Computed values

| formula | symmetry | functional | mean distance from H to its nearest neighbour [Å] | mean distance from F to its nearest neighbour [Å] |
|---|---|---|---|---|
| Li3Au3HF5 | Cm | HSE06 hybrid DFT | 1.546 | 1.924 |